formula & space group & functional & result \\
\hline
ZrCuSn₂ & #129 & r2SCAN meta-GGA & unit-cell volume 160.6 Å³; number of atoms in the cell 8 \\
Si₅C₃SnGe & #8 & HSE06 hybrid DFT & conventional cell volume (Z = 2) 280.1 Å³; volume per atom 14.01 Å³ \\